First-principles data

SevenNet-0 (machine-learned potential) gives Al$_2$Ga$_5$As$_4$Sb$_3$ (R3m) a B$_0$ of 49 GPa.
r2SCAN+U predicts that K2SrNp2O7 (I4/mmm) has a net magnetic moment μ of 0.00 Bohr magnetons per atom.
HSE06 gives Sr$_3$BaH$_4$As$_4$ (Imm2) a calculated lowest direct bandgap of 1.870 eV and a harmonic mean of the directional hole effective masses of 0.553 m_e.
r2SCAN+U shifted to the HSE06 gap predicts that NiGeO$_3$ (R$\bar{3}$) has a refractive index for 589 nm light polarised normal to the c axis of 2.00 and a n$_c$(589 nm) of 2.01.
PBEsol predicts that Au$_3$Na$_2$KSbP (R3m) has a formation energy of -0.39 eV atom⁻¹.
r2SCAN+rVV10 shifted to the HSE06 gap predicts that Sr$_2$Sb$_2$S$_5$ (P2$_1$/c) has a calculated offset of the absorption onset above the band gap of 0.02 eV, a direct absorption onset at α = 10 μm⁻¹ of 2.91 eV, a direct-transition absorption coefficient α(589 nm) of 0.00 per μm and a maximum theoretical PV efficiency for a 0.5-micrometer-thick absorber (direct absorption only) of 9.5 %.
r2SCAN predicts that Na3PuV2Se6 (C2/m) has a net magnetic moment μ of 0.75 Bohr magnetons per atom.
r2SCAN predicts that GaBa$_3$N$_3$ (P6$_3$/m) has a Ba RMS displacement per axis at 298 K of 0.106 Å, a Ga RMS displacement per axis at 298 K of 0.097 Å and a N RMS displacement per axis at 298 K of 0.116 Å.
r2SCAN predicts that IrY$_2$PbO$_8$ (Cmmm) has a first-neighbor distance r(Ir–O) of 1.87 Å, a first-neighbor distance r(Pb–O) of 2.10 Å and a first-neighbor distance r(Y–O) of 2.18 Å.
r2SCAN+rVV10 shifted to the HSE06 gap predicts that C$_{32}$H$_{32}$N$_2$O$_4$S$_4$ (P$\bar{1}$) has a calculated offset of the absorption onset above the band gap of 0.03 eV, a direct absorption onset at α = 10 μm⁻¹ of 1.85 eV and a maximum theoretical PV efficiency for a 0.5-micrometer-thick absorber (direct absorption only) of 20.8 %.
r2SCAN predicts that In$_4$Rh$_6$NbTi (Cmmm) has an average volume per atom of 16.3 Å^3/atom.
r2SCAN predicts that Zn$_2$Cu$_2$La$_2$CaSi$_4$ (Immm) has a first-neighbor distance r(Cu–Si) of 2.35 Å, a first-neighbor distance r(Zn–Si) of 2.54 Å, a first-neighbor distance r(Ca–Cu) of 3.11 Å and a first-neighbor distance r(La–Si) of 3.17 Å.
r2SCAN predicts that KSi (P$\bar{4}$3n) (T = 300 K) has a third-order force as a percentage of the second-order force for classical thermal displacements of 23, a four-phonon scattering as a percentage of all scattering of heat-carrying phonons of 6 and a Wigner coherence term as a percentage of total κ$_L$ of 38.
r2SCAN gives ZnHgBaF$_6$ (P312) a calculated energy band gap of 3.49 eV.
r2SCAN predicts that BiCs$_3$F$_7$ (Cm) has a main component V$_{zz}$ of the EFG tensor at Bi of 8.46 ×10²¹ V/m², a quadrupole asymmetry parameter for bismuth of 0.31, a Bi quadrupolar coupling constant C$_Q$ (absolute value) of 86.3 MHz and a highest ν$_{NQR}$(Bi) of 14.3 MHz.
r2SCAN+rVV10 gives PtTe$_5$ (C2/m) a width of the energy range where the principal components of Re ε differ in sign of 0.00 eV and an average interband ε₂ between 800 and 2500 nm of 80.
HSE06 gives SrBa$_3$Ge$_2$O$_8$ (Amm2) (strained +1.5% in shear between [100] and [010]) an average nearest-neighbor distance of 2.127 Å, a shortest O–X distance (X in the first shell) of 1.855 Å and a longest O bond length in the first coordination shell of 1.992 Å.
r2SCAN predicts that AlCuMn$_2$ (P4mm) has an Al quadrupolar coupling constant C$_Q$ (absolute value) of 2.43 MHz and a highest ν$_{NQR}$(Al) of 0.730 MHz.
r2SCAN+rVV10 gives a randomly substituted solid solution of Mo$_{0.75}$W$_{0.25}$Se$_2$ (P6$_3$/mmc) an average nearest-neighbor distance d(Mo–Se) of 2.53 Å and an average nearest-neighbor distance d(W–Se) of 2.53 Å.
r2SCAN gives RhTi$_2$Hf (P4/mmm) an average QTAIM charge of Hf of -0.22 e, an average QTAIM charge of Ti of 0.93 e and an average QTAIM charge of Rh of -1.65 e.
r2SCAN+rVV10 gives C$_6$H$_{20}$BGaO (P$\bar{1}$) a formation energy of -0.20 eV atom⁻¹.
r2SCAN+rVV10 gives rock-salt CdO (100) covered by fcc Pt (111) (remark: this method failed a lab check: work of separation) a work of interfacial separation of 1.67 J/m².
PET-MAD-S 1.6 (machine-learned potential) gives PtAgRbF$_6$ (P312) a B$_0$ of 24 GPa.
r2SCAN predicts that Y$_7$S (Cmcm) has a net magnetic moment μ of 0.00 Bohr magnetons per atom.
r2SCAN predicts that RuAl$_2$MgO$_6$ (R$\bar{3}$) has a volumetric mass density of 4.84 g cm⁻³, an E$_{hull}$ (compound itself excluded from the hull) of 112 meV atom⁻¹ and a cohesive energy E$_c$ of 5.75 eV atom⁻¹.
r2SCAN gives EuGe2-type CaSi$_2$ a reflectance dip wavelength of 460 nm and a minimum reflectance of the dip of 39 %.
r2SCAN+rVV10 gives RhCa$_2$Si (R3m) an unscreened Drude ħω_p of 4.48 eV, a smallest eigenvalue of the unscreened plasma frequency tensor of 2.92 eV, a lowest plasmon energy of 10.72 eV, a LSPR quality factor −ε′/ε″ (λ = 633 nm) of 1.2, an opaque-surface solar absorptance α$_{sol}$ of 39 % and a visible transmittance T$_{vis}$ at a film thickness of 10 nm of 59 %.
r2SCAN predicts that CaCo2GeAs (I4mm) has a 3d orbital population per Co atom (occupied states) of 8.0, a normalized first moment of the occupied Co 3d projected density of states about E$_F$ of -1.95 eV, a 4s orbital population per Ge atom (occupied states) of 1.5, a normalized first moment of the occupied Ge 4s projected density of states about E$_F$ of -9.21 eV, a 4p orbital population per Ge atom (occupied states) of 3.3 and a normalized first moment of the occupied Ge 4p projected density of states about E$_F$ of -3.52 eV.
PBEsol0+SOC gives Hg4SSeTe2 (I-42m) (+1.2% uniaxial strain along [110]) an average volume per atom of 29.9 Å^3/atom.
r2SCAN gives Al$_2$Sr$_2$GeO$_7$ (P2$_1$) (T = 600 K) a frequency at 50% cumulative lattice thermal conductivity of 53 cm-1 and a frequency at 90% cumulative lattice thermal conductivity of 286 cm-1.
r2SCAN+rVV10 gives Al$_2$Cu$_2$AgPt$_3$ (Pmmm) a formation energy of -0.56 eV atom⁻¹.
HSE06 predicts that ZnGa$_2$In (P4/mmm) (remark: doubtful: it relaxed to a cell whose proportions differ from the given one's by over 8%) has a lowest zone-center optical phonon frequency (negative if imaginary) of -30.40 cm-1.